First-principles data

r²SCAN+rVV10 with HSE06 band edges gives the tetragonal SrWO4(001)/orthorhombic InPO4(011) interface a band offset VBM(SrWO4) − VBM(InPO4) of -0.03 eV and a band offset CBM(SrWO4) − CBM(InPO4) of 1.39 eV.